DFT results

Mg-In compound Mg<sub>7</sub>In (space group P-6m2) by PBEsol => lowest optical phonon at the zone centre (negative if imaginary) 88.18 cm⁻¹, resistivity from phonons at 300 K (in the basal plane) 8.264 μΩ cm, resistivity from phonons at 300 K (along c) 7.911 μΩ cm, electron-phonon coupling constant λ 0.324, electrons' mean free path at 300 K 14.58 nm
Rb2CuTaSe4 (space group Fddd), Se vacancy by r2SCAN+rVV10 with HSE06 band edges (remark: further charges may be stable) => zero phonon line (electron capture at charge +1) 1.94 eV, relaxation energy (electron capture at charge +1) 0.61 eV, mean phonon energy (electron capture at charge +1) 10 meV, lower bound on the Huang Rhys factor (electron capture at charge +1) 58.4, classical barrier to nonradiative capture (electron capture at charge +1) 0.73 eV, emission peak if radiative (electron capture at charge +1) 1.33 eV
FeBaTeO<sub>6</sub> (space group P312) by r2SCAN+U and HSE06 => static dielectric constant 13
AuGa<sub>2</sub>/CdSe(10-10) metal-semiconductor junction by r2SCAN with HSE06 band edges (remark: this method failed a lab check: a barrier's change between two contacts on one III–V crystal; this method failed a lab check: a barrier's change between two nitrides or other such compounds on Si or Ge) => electron barrier -0.0859 eV, hole barrier 1.50 eV
CuNi4Se5 (space group Pnma) by r2SCAN+rVV10 => largest atomic moment 1.05 μB, magnetisation 0.00 T, size of the spin polarisation at Fermi level 0.00 %
Y4In2O9 (space group P21/c) by HSE06 => calculated band gap 3.8 eV
copper(II) tantalate (space group Pmmm), temperature: 300 by Boltzmann equation in PET-MAD, on a structure that the potential relaxed and DFT didn't => mean lattice thermal conductivity at 300 K by the Boltzmann equation in a learned potential 9.66 W/(m K), lattice thermal conductivity in its best direction at 300 K by the Boltzmann equation in a learned potential 10.56 W/(m K), lattice thermal conductivity in its worst direction at 300 K by the Boltzmann equation in a learned potential 9.04 W/(m K), ratio of the best direction's lattice thermal conductivity to the worst's at 300 K by the Boltzmann equation in a learned potential 1.17, mean lattice thermal conductivity with one isotope of each element at 300 K by the Boltzmann equation in a learned potential 9.68 W/(m K), mean width of the phonons, as a share of their frequency, at 300 K by the Boltzmann equation in a learned potential 1.95 %
ScTiGa2 (space group P4/mmm) by r²SCAN => unscreened plasma energy of free electrons 4.17 eV, least unscreened plasma energy over polarisations 2.67 eV, lowest plasmon 14.72 eV, sunlight absorbed by an opaque piece 46 %, daylight through a 10 nm film 28 %, width of hyperbolic range 0.00 eV
Ba<sub>4</sub>SrO<sub>4</sub> (barium strontium oxide) (space group R-3m) by r²SCAN => volume 24 Å³/atom
Ba<sub>6</sub>P<sub>3</sub>O (space group Cmc2<sub>1</sub>) by r2SCAN+rVV10 => rms displacement at 298 K (O, a) 0.158 Å, rms displacement at 298 K (O, b) 0.142 Å, rms displacement at 298 K (O, c) 0.123 Å
MgGa2SiAs4 (space group I-42m) by HSE06 => calculated band gap 1.5 eV
Rb<sub>3</sub>Cu<sub>2</sub>Cl<sub>7</sub> (rubidium copper chloride) (space group Ccce) by r2SCAN+U+rVV10 => formation energy -1.5 eV/atom